DFT results

compound; space group; method; formation energy per atom [eV/atom]
W₂N₃H; P6₃/mmc; rev-vdW-DF2; -0.49